Simulation summary

compound; space group; method; low-frequency dielectric constant
Al5Sb3Te3; Pmm2; r2SCAN and r2SCAN+rVV10; 10